Calculations on the (0001) surface of Ba3Pt [R-3] with RPBE yield an energy of hydrogen adsorption with the revised Perdew–Burke–Ernzerhof (RPBE) functional of -0.299 eV.
With RPBE, we obtain for Ge5Ir2(100) surface [C2/c] an energy of hydrogen adsorption with the revised Perdew–Burke–Ernzerhof (RPBE) functional of -0.01 eV, a ΔE_OH* (RPBE) of 0.14 eV and a RPBE ΔΔE_ads (H − OH) of -0.15 eV.